{"compound": "AgPd₃O₆", "space_group": "Cmmm", "method": "r²SCAN", "magnetic moment [μB/formula unit]": 0.82}